First-principles data

At the r2SCAN+rVV10 level, PbRbPS4 (#62) shows a theoretical logarithmic volume derivative of the minimum direct bandgap of 1.88 eV and a B of 20.7 GPa.
At the DFT (r2SCAN) level, InBiCa2O6 (#148) shows a theoretical logarithmic volume derivative of the minimum direct bandgap of -5.32 eV and a B of 118 GPa.